r2SCAN+rVV10 predicts that Rb2UBr6 (I4/mmm) has a cell volume per atom of 35.4 Å3/atom.
r²SCAN predicts that Na1 O6 Sb1 Te1 (R3) has a shear modulus G of 17.4 GPa and an E-modulus of 47.3 GPa.
r2SCAN+rVV10 predicts that gadolinium dichloride (R3m) (remark: the magnetic order is undecided) has a magnetic moment per atom of 2.67 μB per atom.
PBE+D3(BJ) predicts that a 2D sheet of nickel(II) telluride (R-3m) (1 monolayer) has a cleavage energy Ecl of 0.88 J m⁻².
GGA-PBEsol predicts that Ti2AlC MAX phase (P6_3/mmc) has a cell volume per atom of 13.6 Å3/atom.
r2SCAN+rVV10 predicts that O7 Sn2 Te1 (P-1) has a ρ_calc of 6.79 g/cc, a formation energy ΔEcp relative to the most competing phases of 42 meV atom⁻¹ and an energy of cohesion of 4.47 eV per atom.
PBEsol+D3(BJ) gives the (001) facet of alpha-cristobalite germanium dioxide (d_slab = 5.4 Å) a valence band maximum below the vacuum level of 8.05 eV.
GGA-PBE predicts that AlB2-type niobium diboride (P6/mmm) has an electronic density of states near the Fermi level (within about 0.2 eV) of 0.345 states/eV per atom and an average Fermi velocity of 8.128 10⁵ m/s.
GGA-PBEsol gives As1 Mg1 Na1 (P4/nmm) a wavenumber of the lowest-lying optical phonon at the Brillouin zone centre (negative if imaginary) of 82.60 cm^-1, an average κL at 300 K of 2.275 W m⁻¹ K⁻¹, a κ_lat ⊥ c at 300 K of 2.692 W m⁻¹ K⁻¹, a κph ∥ c at 300 K of 1.441 W m⁻¹ K⁻¹ and a directionally averaged lattice thermal conductivity at 300 K without isotope scattering of 2.319 W m⁻¹ K⁻¹.
GGA-PBEsol predicts that Ge1 H1 Nb1 Y1 (I4/mmm) has a ρ_calc of 6.81 g/cc and a density of states at the Fermi level of 0.32 per eV per atom.
r2SCAN+rVV10 gives Br1 Sc1 Te4 Zr1 (Pmm2) a ρ_calc of 5.36 g/cc, an energy of cohesion of 4.22 eV per atom and a density of states at the Fermi level of 0.129 per eV per atom.
r2SCAN+rVV10 gives Ag1 F5 K2 Pd1 (P4/mmm) a cell volume per atom of 17.7 Å3/atom.
GGA-PBEsol predicts that RbN3 (P4/mmm) (-1.5% biaxial strain in the (100) plane) has a wavenumber of the lowest-lying optical phonon at the Brillouin zone centre (negative if imaginary) of 95.91 cm^-1.
r²SCAN gives a sheet of Bi2SSeTe (R3m) (1 layer) (remark: doubtful: it includes the strain energy of another functional's geometry) a ΔHf of -0.37 eV per atom.
r2SCAN+rVV10 predicts that ordered ZrNI0.5Cl0.5 (P2/m) has a magnetic moment per atom of 0.00 μB per atom.
the learned potential PET-MAD, at its own relaxed structure and not DFT's gives Bi2 Ge1 Se4 (Pm) a relaxed volume (MLIP only) of 29.41 Å3/atom, a ΔEf (MLIP-only relaxation) of -0.328 eV per atom and an energy above hull after MLIP-only relaxation of 53 meV atom⁻¹.
r²SCAN gives BaPdGe (P213) a mean absorption cross section per unit volume of a small sphere in water at wavelengths from 700 to 1350 nm of 6.9 μm² per μm³ and a mean absorption cross section per unit volume of a small sphere in water at wavelengths from 400 to 700 nm of 18.3 μm² per μm³.
LDA gives Bi1 Ge1 Te3 (R-3) a ΔHf of -0.12 eV per atom.
HSE06 predicts that C1 Pb2 Se1 Te5 (P3m1) (in the unit cell of Ge2SeCTe5) (remark: doubtful: the step to a band edge, which was taken from another method's bands, may not hold here) has a computed band gap of 0.00 eV.
GGA-PBE gives corundum-type In2O3 (R-3c) (remark: doubtful) a static relative permittivity of 13.8.
PBEsol, from the optical spectrum predicts that Ga1 Ge1 Pt1 (Pnma) (wavelength: 633, thickness: 10) has an intraband plasma energy ħω_p of 6.21 eV.
PET-OMAD-S (machine-learned potential) predicts that N1 S1 Sc2 (P4/mmm) has a cell volume per atom of 14.1 Å3/atom.
r²SCAN predicts that Cr2 O6 Y1 (P-31m) has a magnetic moment per atom of 0.33 μB per atom.
r²SCAN predicts that Ga (Cmce) (at 10 GPa) has an electronic density of states near the Fermi level (within about 0.2 eV) of 0.142 states/eV per atom, a ħω_p (directional average) of 5.586 eV and a product of resistivity and electron mean free path, averaged over directions of 21.07 10⁻¹⁶ Ω m².